When CaTi2O5 (P-1, no. 2) is calculated with MACE-MPA-0+D3(BJ) (machine-learned potential), the volume of the unit cell is 196.4 Å³ and the number of atoms in the cell is 16.
We ran MACE-MPA-0 (machine-learned potential) on CuPS3 (C2/m, no. 12) and found that its volume of the unit cell (20 atoms) is 445.1 Å³.
We ran PBE+D3(BJ) on NbWSe4 (P-6m2, no. 187) and found that its volume of the unit cell is 122.9 Å³ and its number of formula units Z is 1.
When LaScRh2Ga2 (P-3m1, no. 164) is calculated with r²SCAN, the volume of the unit cell is 118.3 Å³ and the number of atoms in the cell is 6.
We ran PBEsol on β-gallium oxide and found that its volume of the unit cell is 211.4 Å³, its number of atoms in the cell is 20 and its volume per atom is 10.57 Å³.
When AlV2F9 (P-3m1, no. 164) is calculated with r2SCAN+U, the volume of the unit cell (Z = 1) is 162.2 Å³.
When AgGeSiP3 (Cm) is calculated with r²SCAN, the volume of the unit cell (12 atoms) is 241.3 Å³.
When BiPtS (P213, no. 198) is calculated with r²SCAN, the volume of the unit cell (Z = 4) is 256.4 Å³.
When Cd2Sn2As2BiSb (C2, no. 5) is calculated with r²SCAN, the volume of the unit cell is 515.1 Å³ and the number of formula units Z is 2.
We ran r²SCAN on MnO (manganese(II) oxide) (I-4m2, no. 119) and found that its volume of the unit cell (Z = 2) is 51.00 Å³ and its volume per atom is 12.75 Å³.
When Sc3Pd2Ni (P4/mmm, no. 123) is calculated with PBEsol, the volume of the unit cell is 100.2 Å³, the number of atoms in the cell is 6 and the volume per atom is 16.70 Å³.
When Ca2Ni4SnSb3 (P-4m2) is calculated with r²SCAN, the volume of the unit cell (10 atoms) is 195.6 Å³.
When NaSrAcCl6 (P42nm, no. 102) is calculated with r2SCAN+rVV10, the volume of the unit cell (Z = 2) is 576.5 Å³.
We ran r²SCAN on Ca5Ir19P12 (P-62m, no. 189) and found that its volume of the unit cell (36 atoms) is 544.3 Å³.
We ran HSE06 on Mg3Be3Se5Te (P3m1, no. 156) and found that its volume of the unit cell (Z = 1) is 269.2 Å³.
We ran PET-MAD-S 1.6 (machine-learned potential) on TaWMo (Fmm2) and found that its volume of the unit cell is 197.7 Å³ and its number of formula units Z is 4.
We ran PBEsol on Ru4Ir (Cm, no. 8) and found that its volume of the unit cell (Z = 4) is 269.3 Å³ and its volume per atom is 13.46 Å³.
We ran r²SCAN on AuSn3Sb (P21/c) and found that its volume of the unit cell (20 atoms) is 559.9 Å³ and its volume per atom is 28.00 Å³.
We ran r2SCAN+U on ZnMn11O16 (C222, no. 21) and found that its volume of the unit cell (Z = 2) is 626.6 Å³ and its volume per atom is 11.19 Å³.
We ran PBEsol on V4N (Cmmm, no. 65) (remark: doubtful: it relaxed to a cell whose proportions differ from the given one's by over 8%) and found that its volume of the unit cell (10 atoms) is 114.7 Å³.
When CoFe (Imma, no. 74) is calculated with PBEsol, the volume of the unit cell (8 atoms) is 88.37 Å³.
We ran r²SCAN on NbPd2P2 (P-3m1) and found that its volume of the unit cell is 78.88 Å³, its number of atoms in the cell is 5 and its volume per atom is 15.78 Å³.
When SrCaSn (Pnma, no. 62) is calculated with r2SCAN+rVV10, the volume of the unit cell is 413.9 Å³ and the number of formula units Z is 4.
When TiGaO3 (R3c, no. 161) is calculated with LDA, the volume of the unit cell (hexagonal axes) is 297.8 Å³ and the number of atoms in the cell is 30.
We ran HSE06 on ScAgV2O7 (C2, no. 5) and found that its volume of the unit cell (Z = 2) is 304.6 Å³ and its volume per atom is 13.85 Å³.
When KZnScTe3 (Cmcm, no. 63) is calculated with HSE06, the volume of the unit cell is 762.2 Å³, the number of atoms in the cell is 24 and the volume per atom is 31.76 Å³.
When Ta3W5 (Im-3m, no. 229) is calculated with OFR2, the volume of the unit cell is 261.7 Å³ and the number of atoms in the cell is 16.
When Y2AsSe (R-3m, no. 166) is calculated with r²SCAN, the volume of the unit cell (hexagonal axes, Z = 3) is 292.2 Å³ and the volume per atom is 24.35 Å³.
When Sc10Sb3As5Se2 (Pm) is calculated with PBEsol, the volume of the unit cell is 423.3 Å³, the number of atoms in the cell is 20 and the volume per atom is 21.17 Å³.
We ran PBEsol on Ti5O (C2/c, no. 15) and found that its volume of the unit cell is 347.2 Å³, its number of formula units Z is 4 and its volume per atom is 14.47 Å³.
We ran PBEsol on MgSeO (R3m, no. 160) and found that its volume of the unit cell (hexagonal axes, Z = 3) is 145.6 Å³ and its volume per atom is 16.18 Å³.
We ran r²SCAN on RePt (P63/mmc) and found that its volume of the unit cell (4 atoms) is 59.36 Å³ and its volume per atom is 14.84 Å³.